DFT results

At the r2SCAN+SOC level, ZnPt2In in Pmm2, No. 25 shows a unit cell volume (Z = 1) of 64.07 Å³ and a volume per atom of 16.02 Å³.